Computed values

MACE-MPA-0+D3(BJ) (machine-learned potential) run on Al6GaInAs8 (No. 1) finished: unit-cell volume = 374.4 Å³, number of formula units Z = 1
r²SCAN run on CuLi6H8 (No. 225) finished: unit cell volume = 492.6 Å³, number of formula units Z = 4, volume per atom = 8.210 Å³
r2SCAN+U run on CoPd2HfO6 (P-1) finished: volume of the conventional unit cell (20 atoms) = 226.4 Å³, volume per atom = 11.32 Å³
r²SCAN run on ScCdCsS3 (No. 160) finished: unit cell volume (hexagonal axes) = 465.3 Å³, number of formula units Z = 3